{"formula": "AgCuHgSiS4", "sg": "I-4, No. 82", "case": "Mg_Cu, in the growth that favours it most", "xc": "r2SCAN with HSE06 band edges", "energy of formation for net charge +1 with the electron chemical potential at the VBM [eV]": -0.39, "energy of formation for net charge 0 with the electron chemical potential at the VBM [eV]": 1.06}
{"formula": "Nd2MoO4(SeO3)2", "sg": "P-1", "case": "at 300 K", "xc": "r2SCAN", "size of cubic forces relative to harmonic forces in per cent for classical thermal motion": 15, "percent of heat-carrying phonon scattering due to four-phonon processes": 9, "tunnelling contribution as a percentage of thermal conductivity": 12}
{"formula": "LiGaS2", "sg": "Pna21", "xc": "r2SCAN", "remark": "signs depend on the cell's orientation", "Pockels tensor component r33 (electronic part) [pm/V]": -1.79, "Pockels tensor component r23 (electronic part) [pm/V]": 0.78, "Pockels tensor component r51 (electronic part) [pm/V]": 0.85, "Pockels tensor component r13 (electronic part) [pm/V]": 0.85, "Pockels tensor component r42 (electronic part) [pm/V]": 0.75}
{"formula": "Hg5S3SeTe", "sg": "Imm2, No. 44", "xc": "PBEsol", "bulk modulus B_0 [GPa]": 54}